Task: estimate the r²SCAN+U result for CaMoF5 (P21/c).
Answer: bulk modulus K 42 GPa

Q: What does r²SCAN give for Sr3AuIn3Ge2 (P-62m)?
A: The bulk modulus K is 51 GPa.